Calculated properties

r2SCAN+U shifted to the HSE06 gap predicts that lead cobalt tungstate (Pb2CoWO6) (#12) has a b-axis refractive index at 589 nm of 2.62, a refractive index at 589 nm approximately along c* of 2.63 and a refractive index at 589 nm for light polarized at 3° to a of 2.68. r2SCAN shifted to the HSE06 gap gives KCaSiO4H (#4) a refractive index at 589 nm for light polarized at 21° to a of 1.62, a b-axis refractive index at 589 nm of 1.63 and a refractive index at 589 nm at 50° to the c axis of 1.64. r2SCAN shifted to the HSE06 gap predicts that X2-scandium oxyorthosilicate (#15) has a refractive index at 589 nm for light polarized at 57° to a of 1.84, a b-axis refractive index at 589 nm of 1.85 and a refractive index at 589 nm at 26° to the c axis of 1.88. In experiments on it, the refractive index is 1.86 (monoclinic C2/c, single crystal, greatest principal value). r2SCAN+U shifted to the HSE06 gap gives GdFePoO6 (P-31c) a RI at 589 nm (polarization ⊥ c) of 2.24 and a nc(589 nm) of 2.12. r2SCAN shifted to the HSE06 gap gives Cu2Ac2O5 (#12) a refractive index at 589 nm at 51° to the c axis of 1.97, a refractive index at 589 nm for light polarized at 34° to a of 2.26 and a b-axis refractive index at 589 nm of 3.28. r2SCAN+rVV10 shifted to the HSE06 gap predicts that PuHICl (#160) has a RI at 589 nm (polarization ⊥ c) of 2.16 and a nc(589 nm) of 2.07. r2SCAN shifted to the HSE06 gap predicts that Ca2Nb3O8 (C2/m) has a nc(589 nm) of 0.75, a refractive index at 589 nm for light polarized at 36° to a of 2.10 and a RI at 589 nm (vibration direction 29° from b) of 2.40. r2SCAN+U shifted to the HSE06 gap gives Na2Ce3Br8 (P1) an index of refraction at 589 nm approximately perpendicular to the bc-plane of 1.70, a refractive index at 589 nm approximately along c* of 1.92 and a RI at 589 nm (vibration direction 9° from b) of 2.13. r2SCAN shifted to the HSE06 gap+SOC predicts that Cs3ICl2 (#164) has a RI at 589 nm (polarization ⊥ c) of 1.66 and a nc(589 nm) of 1.67. r2SCAN+rVV10 shifted to the HSE06 gap predicts that UCsS3 (#194) has a RI at 589 nm (polarization ⊥ c) of 2.33 and a nc(589 nm) of 3.08. r2SCAN+rVV10 shifted to the HSE06 gap predicts that CsRbZrCl6 (P-31c) has a RI at 589 nm (polarization ⊥ c) of 1.70 and a nc(589 nm) of 1.69. r2SCAN+rVV10 shifted to the HSE06 gap predicts that C4H8Br2CuN2O4 (#15) has a refractive index at 589 nm at 3° to the c axis of 1.71, a b-axis refractive index at 589 nm of 1.75 and an index of refraction at 589 nm approximately perpendicular to the bc-plane of 2.32. r2SCAN+rVV10 shifted to the HSE06 gap predicts that PaGa2KBr8 (#10) has a refractive index at 589 nm for light polarized at 25° to a of 2.07, a refractive index at 589 nm at 26° to the c axis of 2.33 and a b-axis refractive index at 589 nm of 2.48. r2SCAN+rVV10 shifted to the HSE06 gap predicts that In4Hg3Cl4 (#38) has a n (E ∥ a, λ = 589 nm) of 3.60, a b-axis refractive index at 589 nm of 4.76 and a nc(589 nm) of 3.27. r2SCAN shifted to the HSE06 gap gives Cu2As2O7 (C2/m) a refractive index at 589 nm at 25° to the c axis of 1.92, a b-axis refractive index at 589 nm of 1.92 and a refractive index at 589 nm for light polarized at 19° to a of 2.04.